First-principles data

At the PBEsol+DMFT level, the (101) surface of NiAuIn4 in P4/mmm (3.7 Å film) shows a γ_el of 9.252 mJ/(mol K²). At the r²SCAN level, CuInCr4Se8 in F-43m shows a vibrational contribution to the entropy at 50 K of 43 J/(mol K), a vibrational contribution to the entropy at 100 K of 150 J/(mol K), a vibrational contribution to the entropy at 200 K of 332 J/(mol K), a vibrational contribution to the entropy at 298 K of 459 J/(mol K), a vibrational contribution to the entropy at 600 K of 694 J/(mol K) and a vibrational contribution to the entropy at 1000 K of 871 J/(mol K). According to PBEsol+DMFT at 600 K with a fixed double counting, orthorhombic Ba₂CaRh in #71 has a magnetic-ion character at the poorer band edge in DMFT, set to 0 if gapless or if a wide band determines the gap of 0.00 % and an electronic heat capacity coefficient by DMFT of 8.20 mJ/(mol K²). According to PBEsol+DMFT, monoclinic VSnTeS₂Se in #8 has a γ_el of 34.122 mJ/(mol K²). According to r2SCAN+rVV10, amorphous As50Ge20Se30 (remark: a learned potential made the glass) has a phonon entropy at room temperature of 4.61 k_B per atom and a zero-point vibrational energy (ZPVE) of 28.5 meV atom⁻¹. According to r2SCAN+rVV10, a-B₁₉.₇P₈.₃Al₆.₈Li₃O₆₂.₁ (remark: a learned potential made the glass) has a phonon entropy at room temperature of 1.66 k_B per atom and a zero-point vibrational energy (ZPVE) of 115 meV atom⁻¹. According to PBEsol+DMFT, monoclinic Nb₂Mo₅W₅ in #13 (m/n superlattice, m = 2, n = 2) has a γ_el of 14.23 mJ/(mol K²). At the r²SCAN level, rhombohedral silver indium sulfide (AgInS2) in #166 shows a vibrational contribution to the entropy at 50 K of 24.4 J/(mol K), a vibrational contribution to the entropy at 100 K of 61.6 J/(mol K), a vibrational contribution to the entropy at 200 K of 116.8 J/(mol K), a vibrational contribution to the entropy at 298 K of 153.6 J/(mol K), a vibrational contribution to the entropy at 600 K of 221.6 J/(mol K) and a vibrational contribution to the entropy at 1000 K of 272.0 J/(mol K). At the r²SCAN level, monoclinic IrAu₂Zn₆ in #12 shows an E_hull of 6 meV atom⁻¹, a cohesion energy of 2.77 eV per atom, a DOS at E_F of 0.25 per eV per atom, a bare electronic specific heat coefficient γ of 5.31 mJ/(mol K²), a mass density of 12.42 g/cm3 and a spin-orbit-corrected formation energy per atom of -0.239 eV per atom. According to r²SCAN, tetragonal Ba₂Au₂In in #127 has an E_hull of 46 meV atom⁻¹, a cohesion energy of 3.37 eV per atom, a DOS at E_F of 0.67 per eV per atom, a bare electronic specific heat coefficient γ of 7.85 mJ/(mol K²), a mass density of 8.25 g/cm3 and a spin-orbit-corrected formation energy per atom of -0.701 eV per atom. According to PBEsol+DMFT, TaRhP in P-62m has a γ_el of 2.760 mJ/(mol K²). At the r²SCAN level, rhombohedral Sc₄CoNi₂Pt in #166 shows an E_hull of 10 meV atom⁻¹, a cohesion energy of 5.13 eV per atom, a DOS at E_F of 0.46 per eV per atom, a bare electronic specific heat coefficient γ of 8.72 mJ/(mol K²), a mass density of 7.05 g/cm3 and a spin-orbit-corrected formation energy per atom of -0.648 eV per atom. According to r²SCAN, Eu(SeO3)Cl in Pnma has an isochoric heat capacity C_V at T = 50 K of 39.0 J/(mol K), an isochoric heat capacity C_V at T = 100 K of 73.8 J/(mol K), an isochoric heat capacity C_V at T = 200 K of 106.2 J/(mol K), an isochoric heat capacity C_V at T = 298 K of 122.4 J/(mol K), an isochoric heat capacity C_V at T = 600 K of 141.0 J/(mol K) and an isochoric heat capacity C_V at T = 1000 K of 146.4 J/(mol K). According to r²SCAN, tetragonal Rh₂CoSn in #139 has a static-lattice bulk modulus of 198 GPa, a Cp at room temperature of 99.2 J/(mol K), a specific heat (300 K) of 0.259 J/g·K and a molar electronic heat capacity C_e of 0.8 J/(mol K). According to r2SCAN+rVV10, monoclinic Sn₄Se₃S₂ in #12 has an E_hull of 73 meV atom⁻¹, a cohesion energy of 3.54 eV per atom, a DOS at E_F of 0.34 per eV per atom, a bare electronic specific heat coefficient γ of 7.20 mJ/(mol K²), a mass density of 5.42 g/cm3 and a spin-orbit-corrected formation energy per atom of -0.411 eV per atom. According to PBEsol+DMFT, monoclinic chromium diarsenide (CrAs2) in #12 has a γ_el of 4.668 mJ/(mol K²). According to r²SCAN, Zr3Zn4Se in I4/mcm has an E_hull of 69 meV atom⁻¹, a cohesion energy of 3.79 eV per atom, a DOS at E_F of 0.62 per eV per atom, a bare electronic specific heat coefficient γ of 11.76 mJ/(mol K²) and a mass density of 7.26 g/cm3. At the PBEsol+DMFT level, cubic MgZrNi₄ in #216 shows a γ_el of 8.790 mJ/(mol K²). According to r²SCAN, orthorhombic Nb₁₄WAu in #65 has an E_hull of 15 meV atom⁻¹, a cohesion energy of 6.37 eV per atom, a DOS at E_F of 0.91 per eV per atom, a bare electronic specific heat coefficient γ of 34.2 mJ/(mol K²), a mass density of 9.83 g/cm3 and a spin-orbit-corrected formation energy per atom of -0.037 eV per atom. At the r²SCAN level, layered perovskite distrontium iridium tetroxide (Sr2IrO4) shows an E_hull of 7 meV atom⁻¹, a cohesion energy of 5.35 eV per atom, a DOS at E_F of 0.33 per eV per atom, a bare electronic specific heat coefficient γ of 5.46 mJ/(mol K²), a mass density of 7.38 g/cm3 and a spin-orbit-corrected formation energy per atom of -2.215 eV per atom. Experimentally, Sr2IrO4 (I41/acd) has a Sommerfeld coefficient of 7 mJ/(mol K²) (single crystal, fit of C(T) over 10-50 K, specific heat). According to r2SCAN+rVV10, monoclinic BaSrGaGeN in #11 has an isochoric heat capacity C_V at T = 50 K of 44.5 J/(mol K), an isochoric heat capacity C_V at T = 100 K of 81.5 J/(mol K), an isochoric heat capacity C_V at T = 200 K of 107.0 J/(mol K), an isochoric heat capacity C_V at T = 298 K of 115.0 J/(mol K), an isochoric heat capacity C_V at T = 600 K of 122.0 J/(mol K) and an isochoric heat capacity C_V at T = 1000 K of 123.5 J/(mol K). According to r²SCAN, orthorhombic Sc₂Mo₃Ge₄ in #62 has an E_hull of 0.0 meV atom⁻¹, a cohesion energy of 5.07 eV per atom, a DOS at E_F of 0.34 per eV per atom, a bare electronic specific heat coefficient γ of 7.11 mJ/(mol K²) and a mass density of 7.49 g/cm3. According to r²SCAN, tetragonal Ti₂RhPd in #123 has an E_hull of 50 meV atom⁻¹, a cohesion energy of 5.37 eV per atom, a DOS at E_F of 0.88 per eV per atom, a bare electronic specific heat coefficient γ of 8.28 mJ/(mol K²) and a mass density of 8.40 g/cm3. At the PBEsol+DMFT level, tetragonal SrNiSi in #129 shows a γ_el of 5.226 mJ/(mol K²). At the r²SCAN level, tetragonal V₄FeGe₃ in #140 shows an E_hull of 0.0 meV atom⁻¹, a cohesion energy of 4.72 eV per atom, a DOS at E_F of 0.38 per eV per atom, a bare electronic specific heat coefficient γ of 7.04 mJ/(mol K²) and a mass density of 7.16 g/cm3. At the PBEsol+DMFT level, tetragonal Ba₂RuZnO₆ in #139 (at the lattice parameters of Sr₂RuZnO₆) shows a γ_el of 42.71 mJ/(mol K²). According to r²SCAN, Pd2Ga with Ni on 2 of 16 Pd sites and Zn on 2 of 8 Ga sites has a volume change on formation from the elements of -9.37 %, an energy of formation ΔE_f of -0.5516 eV/atom and an energy with respect to the most stable combination of other phases of 0.0396 eV/atom. According to a learned potential, harmonic, on a structure that the potential relaxed and DFT didn't, CsLaCdS3 in Cmcm has a MLIP ratio of the top to the bottom of the first phonon gap (1 if gapless) of 1.21, a vibrational zero-point energy calculated with a machine learning force field of 28.8 meV atom⁻¹ and a vibrational entropy at 298 K by a learned potential of 229.8 J/(mol K). According to PBEsol+DMFT, the (100) facet of tetragonal TbRh₂Ge₂ in #139 (t_film = 6.1 Å) has a γ_el of 8.025 mJ/(mol K²). At the PBEsol+DMFT level, hexagonal Zr₃RuAl₃Sn₂ in #189 shows a γ_el of 12.420 mJ/(mol K²). At the PBEsol+DMFT level, hexagonal CaCo₃CuB in #191 ((0001)-plane biaxial strain: +0.75%) shows a γ_el of 44.358 mJ/(mol K²). According to r²SCAN, SrCa2SnO in P4/mmm has an E_hull of 29 meV atom⁻¹, a cohesion energy of 4.16 eV per atom, a DOS at E_F of 0.005 per eV per atom, a bare electronic specific heat coefficient γ of 0.060 mJ/(mol K²), a mass density of 4.18 g/cm3 and a spin-orbit-corrected formation energy per atom of -1.745 eV per atom.